Computed values

Q: What does LAK give for A15 Mo3Ga?
A: The cell volume is 125.3 Å³ and the number of atoms in the cell is 8.

Q: What does r²SCAN give for TiGeSiO6 in P2, monoclinic?
A: The cell volume (Z = 1) is 149.7 Å³.